Computed values

With DFT (PBE), we obtain for Cr2VSi6 (C222) a bulk modulus B of 188 GPa.

Calculations on CaIn2 (P63/mmc) with DFT (r2SCAN) yield a smallest unscreened plasma frequency for any polarisation direction of 1.52 eV, a ħω_p (largest principal component) of 2.26 eV, a root-mean-square Fermi speed ⟨v_F²⟩^(1/2) of 6.02 10⁵ m/s, a resistivity–mean free path product of 75.4 10⁻¹⁶ Ω m², a best-axis ρλ product of 61.8 10⁻¹⁶ Ω m² and a worst-axis ρλ product of 134.7 10⁻¹⁶ Ω m².

Calculations on TaEuCN (R3m) with DFT (r2SCAN) yield a density ρ of 11.27 g cm⁻³, a cohesive energy E_c of 6.50 eV atom⁻¹ and a density of states at the Fermi level of 0.44 per eV per atom.

Calculations on YbAu (Pm-3m) with DFT (r2SCAN) yield a density ρ of 13.60 g cm⁻³, an energy relative to the most stable decomposition products of 22 meV/atom, a cohesive energy E_c of 3.65 eV atom⁻¹ and a density of states at the Fermi level of 0.98 per eV per atom.